DFT results

With r2SCAN+U, we obtain for Ba2Fe2GeO7 (Cc) a net moment per formula unit of 0.00 μB.

With hybrid DFT (HSE06), we obtain for Fe6PtPdMn2 (P4mm) (remark: another spin order may be lower) a net moment per formula unit of 27.49 μB.

With DFT (PBEsol), we obtain for CdCoO2 (P4/mmm) (remark: another spin order may be lower) a net moment per formula unit of 3.00 μB.

Calculations on PbBi2O4 (P-4) with optB86b-vdW yield a net moment per formula unit of 0.00 μB.

With r2SCAN+rVV10, we obtain for Cu2Hg2O5 (Pna21) a net moment per formula unit of 0.00 μB.

With BLYP, we obtain for Sr2GeReO6 (P-3m1) (remark: not the ground state) a net moment per formula unit of 2.70 μB.

With DFT (r2SCAN), we obtain for CsBaAu4 (P6/mmm) a net moment per formula unit of 0.00 μB.

With DFT (PBEsol), we obtain for CoPd2Pt (P2/m) (remark: another spin order may be lower) a net moment per formula unit of 2.90 μB.